crystal & space group & functional & result \\
\hline
tetragonal barium platinum phosphide BaPt₂P₂ & I4/mmm & r²SCAN & energy above the convex hull 124 meV/atom; atomization energy per atom 4.96 eV per atom; DOS at the Fermi level 0.48 per eV per atom; unrenormalised electronic heat capacity coefficient 5.60 mJ/(mol K²); volumetric mass density 9.40 g/cc; formation energy with SOC -0.910 eV per atom \\
triclinic intermetallic Y₃Fe₂Ru₄ & P1̄ & r²SCAN & energy above the convex hull 0.0 meV/atom; atomization energy per atom 5.46 eV per atom; DOS at the Fermi level 0.82 per eV per atom; unrenormalised electronic heat capacity coefficient 17.28 mJ/(mol K²); volumetric mass density 8.30 g/cc \\